Calculated properties

Crystal & Symmetry & System & Functional & Remark & Result \\
\hline
Ag2Y2SiGe & P-3m1, No. 164 & 2 + 2 superlattice & r2SCAN & - & atomic volume 21 Å³/atom \\
chalcopyrite GaAgTe2 & - & -1.5% uniaxial strain along [110] & MACE-MPA-0 (machine-learned potential) & - & lowest optical phonon frequency at Γ (imaginary shown as negative) 33.51 cm^-1 \\
TiSc3Li3S8 & R-3m, No. 166 & - & r2SCAN shifted to the HSE06 gap & - & static refractive index n(0) 2.63; high-frequency dielectric constant 6.90; refractive index at a wavelength of 589 nm 3.08; double refraction at long wavelengths 0.268; optical birefringence at 589 nm 0.528; energy at which direct absorption first reaches 1 per micrometre 1.94 eV \\
Ge (110) (Fd-3m)/AlGaAs2 (112) (P-4m2) [zincblende (110)] interface, coincidence cell 2 & - & - & r2SCAN+rVV10 with HSE06 band edges & not checked against measurements & barrier height for holes going from Ge to AlGaAs2 0.93 eV; barrier height for electrons going from AlGaAs2 to Ge -0.15 eV \\
MgHf4TiNi6 & Imm2 & - & r2SCAN & - & average DOS within approximately ±0.4 eV of the Fermi level 0.703 states/eV per atom; excess enthalpy over a mechanical mixture of Immm MgTi5Ni6 and Immm MgHf5Ni6 -3.167 meV/atom \\
Sn2MoNb4Si & I4/mcm, No. 140 & - & r2SCAN & - & CIE 1976 lightness 80; CIELAB a* (+ red, − green) 0.00; b* 5; C*ab 5 \\
Ga2CuMg3Y3 & P-62m, No. 189 & - & r2SCAN & - & ΔEf -0.5 eV per atom \\
SrThB2O6 & R-3, No. 148 & - & r2SCAN & - & convex hull distance ΔE_hull 56 meV/atom; cohesive energy per atom 6.96 eV per atom; crystal density 5.24 g/cm3; formation energy with SOC -3.250 eV per atom \\
AgPt12Sb3 & P4/mmm, No. 123 & - & r2SCAN & - & per-atom electron population of the occupied Sb(5p) states 3.0; centre of gravity of the occupied Sb 5p states with respect to the Fermi energy -6.02 eV \\
Sn4In3AgBa2 & P-4m2, No. 115 & - & r2SCAN & - & interband imaginary permittivity ε″ at 0.5 eV 40; interband imaginary permittivity ε″ at 0.75 eV 25; interband imaginary permittivity ε″ at 1 eV 16; interband imaginary permittivity ε″ at 1.25 eV 15; interband imaginary permittivity ε″ at 1.5 eV 24; interband imaginary permittivity ε″ at 2 eV 24 \\
Hf2ZrVS8 & P2/m & N substituting for S (next to 2 Hf and 1 V), 1 in 16 & PBEsol+DMFT & - & max. long-lived d moment (PM state) 0.988 μB; largest instantaneous d-shell magnetic moment 1.895 μB \\
Ga5NiFe4 & P4/mmm, No. 123 & - & PBEsol+DMFT & - & max. long-lived d moment (PM state) 0.812 μB; largest instantaneous d-shell magnetic moment 1.858 μB; QP mass enhancement 1.838 \\
AlRhNiSc & F-43m, No. 216 & - & r2SCAN & metallic, and in good metals electrons carry most of the heat & Pugh's ratio B/G 5.14; P-wave velocity VP 5.43 km s⁻¹; transverse sound velocity 2.13 km s⁻¹; vm 2.42 km s⁻¹; Debye temp. 297 K; minimum phonon thermal conductivity 0.92 W/m·K \\
La2GeI2 & P-3m1, No. 164 & - & r2SCAN+rVV10 & - & mh (∥ ab) 0.86 m₀; c-axis hole effective mass 20 m₀ \\
YIr2 (111) (Fd-3m) deposited on CoPt (101) (P4/mmm) & - & - & r2SCAN+rVV10 & - & work per unit area to separate the interface into two free surfaces 3.78 J/m²; shortest film–substrate distance 2.50 Å; junction contact potential -1.60 eV \\
Tl4HgF4 & I4/m & - & r2SCAN+rVV10 & - & main component Vzz of the EFG tensor at Tl -16.9 ×10²¹ V/m²; Tl quadrupolar asymmetry parameter ηQ 0.56; main component Vzz of the EFG tensor at F -2.48 ×10²¹ V/m²; F quadrupolar asymmetry parameter ηQ 0.95 \\
CrFeO2Br2 & Pmm2, No. 25 & - & r2SCAN+U+rVV10 & - & convex hull distance ΔE_hull 61 meV/atom; crystal density 4.68 g/cm3 \\
Rh4La2LiAs3 & P-4m2, No. 115 & - & r2SCAN & - & CIE 1976 lightness 73; CIELAB a* (+ red, − green) 3; b* -3; C*ab 4 \\
Zn2GeSiN4 & I-42m, No. 121 & n-type carriers & HSE06 with spin–orbit coupling & - & thermopower S with 1e+18 carriers/cm³ at 600 K -422 uV/K; thermopower S with 1e+19 carriers/cm³ at 600 K -230 uV/K; thermopower S with 1e+20 carriers/cm³ at 600 K -80 uV/K \\
Sn5S6(010) surface & C2/m, No. 12 & 11.2 Å film & MACE-MPA-0 (machine-learned potential) & - & surface energy 0.4 J/m² \\
RbZnPuTe3 & Cmcm & - & r2SCAN+rVV10 & - & absolute value of eQV_zz/h at the zinc nucleus 9.22 MHz; position of the highest-frequency peak in the zinc NQR spectrum 2.66 MHz \\
Ga2BaGeS6 & P1, No. 1 & at 600 K & r2SCAN & - & lattice thermal conductivity along the a axis 0.54 W/m·K; κ_lat (b axis) 0.56 W/m·K; κ_lat (c axis) 0.53 W/m·K \\
MgLaSn & I4/mmm & - & PBEsol & - & lowest optical phonon frequency at Γ (imaginary shown as negative) 62.16 cm^-1; ρab (phonon-limited, 300 K) 55.01 micro-ohm cm; phonon contribution to the c-axis resistivity at 300 K 89.03 micro-ohm cm; λep 0.319; electron mean free path (EMFP) at 300 K 5.089 nm \\
Bi2InO4F & C2/m & - & PBEsol & - & atomic volume 14 Å³/atom \\